DFT results

Within SCAN+rVV10, BeS (P4/nmm) is found to have a unit cell volume of 63.70 Å³ and a number of atoms in the cell of 4.